First-principles data

V3Mn8Ga (space group P3m1) / DFT (r2SCAN) / magnetisation: 0.19 T / spin polarisation at Fermi level: -46 %